Crystal	Symmetry	Case	Functional	Formation energy of H⁺ with the Fermi level at the H donor level [eV]
K2Zn2O3	P21/c, no. 14	H interstitial defect (H_i)	derived from HSE06, and from a hydrogen-like model (on r2SCAN's band mass), and from the study of a defect (r2SCAN, against HSE06's band edges)	1.96